compound; symmetry; method; volume of the unit cell [Å³]; number of atoms in the cell
SnCd₃STe₃; P3m1, no. 156; MS0; 269.3; 8